Computed values

triclinic Hg7InS6Cl5 (P-1, #2) by revPBE+D3 => unit cell volume 949.6 Å³, number of atoms in the cell 38, volume per atom 24.99 Å³